Simulation summary

With r2SCAN+rVV10, we obtain for LiMnS₂ in No. 141 a cell volume (16 atoms) of 254.1 Å³.
Calculations on GdHg₁₁PSe₄S₇ in No. 7 with r2SCAN+rVV10 yield a volume of the unit cell of 1272 Å³ and a number of formula units Z of 2.
With SevenNet-l3i5 (machine-learned potential), we obtain for Li₈Al in No. 139 (remark: doubtful: it relaxed to a cell whose proportions differ from the given one's by over 8%) a unit cell volume (Z = 2) of 329.4 Å³ and a volume per atom of 18.30 Å³.
With r²SCAN, we obtain for MgMnInS₄ in No. 74 a unit cell volume (28 atoms) of 588.3 Å³ and a volume per atom of 21.01 Å³.
With r²SCAN, we obtain for CsRb₃Br₄F₄ in No. 38 a cell volume of 669.4 Å³, a number of formula units Z of 2 and a volume per atom of 27.89 Å³.
With r2SCAN+rVV10, we obtain for SrWN3 in P1 a cell volume of 141.6 Å³, a number of formula units Z of 2 and a volume per atom of 14.16 Å³.
Calculations on TaVWMo in No. 65 with PET-MAD-S 1.6 (machine-learned potential) yield a cell volume V of 252.0 Å³, a number of atoms in the cell of 16 and a volume per atom of 15.75 Å³.
With GGA-PBEsol, we obtain for IrGe₂ in No. 225 a unit cell volume (Z = 4) of 205.9 Å³.